First-principles data

Calculations on the Al_Hf defect in ordered Hf0.25Zr0.75O2 (P1) with r2SCAN with HSE06 band edges yield a full width at half maximum of the emission band at 300 K for electron capture at charge 0 of 0.69 eV.

With r²SCAN, we obtain for rubidium calcium neptunium oxide (Rb2CaNpO6) (Fm-3m) an unscreened Drude plasma energy of 1.02 eV, a lowest volume plasmon energy Ep of 0.86 eV, a width of the transparency window above the plasmon of 0.85 eV, a solar-weighted absorptance of an optically thick sample of 82 %, a VLT (10 nm film) of 85 % and an avg. Im ε_inter for λ from 800 to 2500 nm of 0.80.

Calculations on Sr7PdGa16Te16Se16 (C2) with HSEsol yield a calculated band gap of 1.60 eV.

With r²SCAN, we obtain for TlPu(SO4)2 (C2/m) a S–O nearest-neighbor distance of 1.45 Å, a Pu–O nearest-neighbor distance of 2.38 Å and a Tl–O nearest-neighbor distance of 2.96 Å.